Simulation summary

iron manganese silicide Fe$_{2}$MnSi (#216), (110) facet / r²SCAN / specific surface energy 1.83 J/m2
(101) Al$_{8}$O$_{5}$(BO$_{4}$)(BO$_{3}$)$_{3}$ surface (#12), 2 O termination above O, half a plane of Al$_{2}$O$_{2}$B$_{4}$, Al and 2 O / r²SCAN / specific surface energy 1.09 J/m2
(110) zincblende Ge$_{0.5}$Si$_{0.5}$ surface, GeSi termination above GeSi / r²SCAN / specific surface energy 1.44 J/m2
(010) P$_{4}$N$_{6}$O surface (#58), film 10.3 angstroms in thickness / r2SCAN+D3(BJ)-ATM / specific surface energy 1.30 J/m2
chalcopyrite ZnSiP2 (I-42d), (110) surface, ending in ZnSiP2 over ZnSiP2 / r²SCAN / specific surface energy 0.98 J/m2
BaPdCuSi (R3m), (11-20) surface, 4.2 Å film / r²SCAN / specific surface energy 0.90 J/m2
In-Sn-Bi compound InSnBi (#107), (100) facet, film 9.0 angstroms in thickness / PET-OMat-S (machine-learned potential) / specific surface energy 0.33 J/m2
(20$\bar{2}$1) NiAs-type niobium monosulfide surface (#194) / r²SCAN / specific surface energy 0.97 J/m2
cesium indium bromide CsInBr$_{3}$ (#2), (010) facet, film 15.0 angstroms in thickness / HSE06 / specific surface energy 0.09 J/m2
(100) Mg$_{7}$SnSb$_{8}$F$_{40}$ surface (#1) / r²SCAN / specific surface energy 0.40 J/m2
AgHgSiF7 (I212121), (001) surface / r²SCAN (remark: may be polar) / specific surface energy 0.41 J/m2
MnGe2F6 (C2/c), (001) surface, ending in F over GeF2 / r2SCAN+U / specific surface energy 0.03 J/m2
C (R-3m), (0001) surface, ending in C over C / r2SCAN+rVV10 / specific surface energy 0.17 J/m2 [lab value: C (graphite, P63/mmc): surface energy = 0.11 J/m² ((0001) face, basal plane, approximate)]
HoIrSi2 (Cmcm), (131) surface / r²SCAN / specific surface energy 1.37 J/m2
CaCu2P2 (I4/mmm), (001) surface, ending in half a plane of Ca over P / r²SCAN / specific surface energy 0.65 J/m2
KCaBr$_{3}$ (potassium calcium bromide) (#62), (010) facet, half a plane of KBr termination above Br / r2SCAN+rVV10 / specific surface energy 0.41 J/m2
yttrium gold silicide YAuSi (#187), (11$\bar{2}$0) facet, film 10.7 angstroms in thickness / PBEsol / specific surface energy 1.62 J/m2
InP3 (R-3m), (10-14) surface / RPBE / specific surface energy 0.24 J/m2
(10$\bar{1}$4) W$_{2}$Si$_{3}$O$_{12}$ surface (#167) / r²SCAN / specific surface energy 0.79 J/m2
holmium iridium germanide HoIr$_{3}$Ge$_{7}$ (#167), (02$\bar{2}$1) facet / r2SCAN+rVV10 / specific surface energy 1.59 J/m2
(201) Mg$_{2}$Be$_{8}$Se$_{7}$S$_{3}$ surface (#115) / r2SCAN+rVV10 / specific surface energy 0.78 J/m2
niobium silicide Nb$_{5}$Si$_{4}$ (#92), (101) facet / r²SCAN / specific surface energy 1.95 J/m2
Ti4V3 (R-3m), (0001) surface / PBEsol / specific surface energy 2.15 J/m2
zinc cobalt selenide Zn$_{3}$CoSe$_{4}$ (#121), (111) facet / r²SCAN (remark: may be polar) / specific surface energy 0.69 J/m2
Hf4N3 (R3m), (10-14) surface / r²SCAN / specific surface energy 2.05 J/m2
(11$\bar{2}$0) Al$_{5}$P$_{2}$AsSb$_{2}$ surface (#160), film 6.1 angstroms in thickness / GAM (remark: doubtful: it includes the strain energy of another functional's geometry) / specific surface energy 0.54 J/m2
(310) ZnSc$_{2}$O$_{4}$ spinel surface / r²SCAN / specific surface energy 1.48 J/m2
magnesium yttrium copper germanide Mg$_{2}$YCu$_{2}$Ge$_{2}$ (#166), (11$\bar{2}$0) facet, film 10.5 angstroms in thickness / HSE06 (remark: doubtful: it includes the strain energy of another functional's geometry) / specific surface energy 1.14 J/m2
cesium lead germanide Cs$_{2}$PbGe (#120), (110) facet / r²SCAN / specific surface energy 0.22 J/m2
(001) Mg$_{2}$GaSbN$_{4}$ surface (#31) / r²SCAN (remark: may be polar) / specific surface energy 1.51 J/m2
CuB₃P₂S₂(113) surface (P-4m2) / r²SCAN / specific surface energy 1.14 J/m2
magnesium platinum gold boride Mg$_{3}$Pt$_{3}$Au$_{2}$B (#189), (20$\bar{2}$1) facet / r²SCAN / specific surface energy 1.27 J/m2